Lu2CoZn4Pb4 (Pmm2) / SevenNet-l3i5 (machine-learned potential) / unit cell volume (Z = 1) 241.8 Å³ / volume per atom 21.98 Å³
VW4Ge3Si7 (Cm) / PBEsol / unit cell volume 410.0 Å³ / number of atoms in the cell 30
InGaAl2O6 (R3) / LDA / unit cell volume (hexagonal axes, 30 atoms) 289.1 Å³
Hf3SiO8 (C2/m) / PBE (remark: doubtful) / unit cell volume 278.3 Å³ / number of atoms in the cell 24 / volume per atom 11.59 Å³
U2Ni21B6 (Fm-3m) / r2SCAN / unit cell volume 1174 Å³ / number of atoms in the cell 116 / volume per atom 10.12 Å³
Hg4SSeTe2 (P-42m) / LDA / unit cell volume (8 atoms) 240.3 Å³
Hg3AsClI2 (Pm) / PET-MAD-S 1.6 (machine-learned potential) / unit cell volume (7 atoms) 233.9 Å³
Pt5Pd (P2/m) / EAM (force field) (remark: doubtful: the cell's symmetry or starting geometry may have kept it from a lower structure) / unit cell volume (6 atoms) 92.55 Å³
silicon(IV) oxide (Fd-3m) / optB88-vdW / unit cell volume (24 atoms) 412.4 Å³
MgCuAs (P4/nmm) / r2SCAN / unit cell volume (Z = 2) 98.34 Å³
AsAlNP (Pmm2) / optB88-vdW / unit cell volume (Z = 1) 64.49 Å³
Cs2I3Br (C2/m) / r2SCAN+rVV10 / unit cell volume 529.9 Å³ / number of formula units Z 2
PdPtCu2O4 (P2/m) / PET-MAD-S 1.6 (machine-learned potential) / unit cell volume (Z = 1) 89.48 Å³
europium(II) thiosilicate (Fddd) / PBE / unit cell volume 1472 Å³ / number of atoms in the cell 56 / volume per atom 26.28 Å³
SrLi2Al3 (P6/mmm) / PBEsol / unit cell volume 120.2 Å³ / number of atoms in the cell 6
Ni2Ga3Sb (R-3m) / r2SCAN / unit cell volume (hexagonal axes, Z = 6) 621.4 Å³
orthorhombic calcium dichloride (Pnnm) / r2SCAN0 / unit cell volume (Z = 2) 168.5 Å³
K2BaSiSe4 (I-42m) / HSE06 / unit cell volume (Z = 2) 544.2 Å³ / volume per atom 34.02 Å³
Ba2AuP (R3m) / PET-OMAD-S (machine-learned potential) / unit cell volume (hexagonal axes, 12 atoms) 421.2 Å³
PtAl4Ge5 (Cmcm) / r2SCAN / unit cell volume 830.4 Å³ / number of formula units Z 4 / volume per atom 20.76 Å³
NiRu3Co4Si3Ge (Pm) / HSE06 / unit cell volume 137.2 Å³ / number of atoms in the cell 12 / volume per atom 11.43 Å³
YAuSnS3 (Cmcm) / r2SCAN / unit cell volume (Z = 4) 584.5 Å³
chalcopyrite MgSnAs2 / PBEsol / unit cell volume (16 atoms) 441.0 Å³
MnNi2 (C2/m) / r2SCAN+rVV10 (remark: not the ground state) / unit cell volume 137.2 Å³ / number of atoms in the cell 12
InGaAl2Sb4 (Cm) / PET-OMat-S (machine-learned potential) / unit cell volume 506.8 Å³ / number of formula units Z 2 / volume per atom 31.68 Å³
indium(II) sulfide (Fm-3m) / SG4 / unit cell volume (8 atoms) 172.9 Å³
HfZrCl8 (P-1) / PBE+D3(BJ) / unit cell volume (20 atoms) 548.3 Å³
NaRuO3 (R-3) / HSE06 / unit cell volume (hexagonal axes, Z = 6) 369.0 Å³
CuHgO2 (P3m1) / LDA / unit cell volume (4 atoms) 52.70 Å³
NiSc2SbO6 (R3) / r2SCAN+U+rVV10 / unit cell volume (hexagonal axes) 1469 Å³ / number of formula units Z 12
MoCo3Ni4 (I4/mmm) / r2SCAN / unit cell volume (16 atoms) 178.7 Å³
MgCdAl4O8 (F-43m) / vdW-DF2 / unit cell volume (56 atoms) 613.4 Å³